First-principles data

* ZrVW (space group Imma): r2SCAN compression modulus 176 GPa
* CaGa2As2 (space group P63/mmc), C on As's site, in the growth that favours it most: r²SCAN with HSE06 band edges formation energy with the Fermi level at midgap 1.15 eV
* Al₄Au₅ (space group Immm): r2SCAN second-order elastic constant C11 140 GPa, second-order elastic constant C12 105 GPa, second-order elastic constant C13 99.7 GPa, second-order elastic constant C22 280 GPa, second-order elastic constant C23 103 GPa, second-order elastic constant C33 157 GPa
* Ni2SnSb (space group Amm2): r2SCAN a 3.925 angstrom, cell length b 3.508 angstrom, c 9.518 angstrom, density 9.068 g/cm³, nearest-neighbor distance averaged over all atoms 2.581 angstrom, mean nearest-neighbour (NN) distance of tin for a coordination number of 7 2.701 angstrom
* AlGaLa (space group P6̄m2): PET-OMat-S (machine-learned potential) compression modulus 63 GPa
* luzonite Ga3AlAs4 (space group P-43m): r²SCAN with spin–orbit coupling Seebeck coefficient S (undoped, DOS scattering, 600 K) -967 μV/K, Seebeck coefficient S (undoped, DOS scattering, 900 K) -632 μV/K
* skutterudite Os₄CeAs₁₂: r2SCAN second-order elastic constant C11 294 GPa, second-order elastic constant C12 70.8 GPa, second-order elastic constant C44 89.6 GPa
* NbLaMg₂N₄ (space group Pmn2₁), cerium dopant on a lanthanum site (CeLa), on 1 of 4 sublattice sites: PBEsol+U net spin magnetisation per cell 0.988 μ_B, maximum atom-resolved spin moment 0.760 μ_B